| Compound | Space group | Theory | Remark | Result |
|---|---|---|---|---|
| monoclinic HfPt2S6 | C2/m, monoclinic | PBE+D3(BJ) | - | unit cell volume 348.0 Å³; number of formula units Z 2 |
| rhombohedral Sc4In2GaN7 | R3m, rhombohedral | DFT (PBEsol) | - | conventional cell volume (hexagonal axes, 42 atoms) 474.6 Å³ |
| tetragonal WRh4 | I4/mmm, tetragonal | DFT (LDA) | - | conventional cell volume (10 atoms) 136.7 Å³ |
| alpha-PbO2-type SnO2 | Pbcn | SevenNet-l3i5 (machine-learned potential) | - | cell volume V 148.6 Å³; number of atoms in the cell 12 |
| Pd8AgZn2 | C2/m | DFT (r2SCAN) | - | conventional cell volume (Z = 2) 326.0 Å³; volume per atom 14.82 Å³ |
| NbNi6Be | Pm-3m | DFT (r2SCAN) | - | volume of the conventional unit cell 350.1 Å³; number of formula units Z 4 |
| tetragonal InAl4P3As2 | I-4m2, tetragonal | DFT (PBEsol) | - | unit cell volume (20 atoms) 445.9 Å³; volume per atom 22.29 Å³ |
| Rb5Cl3Br2 | Immm | optB88-vdW | - | unit cell volume 755.2 Å³; number of formula units Z 2 |
| tetragonal WTl2OF5 | I4mm, tetragonal | DFT (PBEsol) | - | unit cell volume 325.6 Å³; number of formula units Z 2; volume per atom 18.09 Å³ |
| Ge4S2SeTe | Cm | PET-OMat-S (machine-learned potential) | doubtful: it relaxed to a cell whose proportions differ from the given one's by over 8% | volume of the conventional unit cell 385.1 Å³; number of formula units Z 2 |
| Sn23O44 | C2/m | DFT (r2SCAN) | - | unit cell volume (Z = 2) 1691 Å³; volume per atom 12.62 Å³ |
| orthorhombic BAsO3 | P212121, orthorhombic | DFT (r2SCAN) | - | unit cell volume (Z = 4) 280.2 Å³ |
| orthorhombic Al3InAsBi3 | Pmm2, orthorhombic | DFT (PBEsol) | - | volume of the unit cell (Z = 1) 246.9 Å³ |
| silver indium ditelluride chalcopyrite | - | WC | - | unit-cell volume 539.5 Å³; number of atoms in the cell 16; volume per atom 33.72 Å³ |
| orthorhombic CoNiGeSi | Pmm2, orthorhombic | SCAN | - | unit-cell volume 47.00 Å³; number of atoms in the cell 4 |
| tetragonal RbMgHF2 | P4/mmm, tetragonal | r²SCAN+rVV10 | - | cell volume V 66.60 Å³; number of atoms in the cell 5; volume per atom 13.32 Å³ |